First-principles data

* Ni2AuZn3 (space group P4/mmm): r²SCAN 11 component of the elastic stiffness tensor in Voigt notation 217 GPa, 12 component of the elastic stiffness tensor in Voigt notation 109 GPa, 13 component of the elastic stiffness tensor in Voigt notation 143 GPa, 33 component of the elastic stiffness tensor in Voigt notation 161 GPa, 44 component of the elastic stiffness tensor in Voigt notation 58.2 GPa, 66 component of the elastic stiffness tensor in Voigt notation 56.3 GPa